crystal & space group & method & magnetic moment [μB/formula unit] \\
\hline
InScSi$_2$Se$_6$ & #146 & r²SCAN+rVV10 & 0.00 \\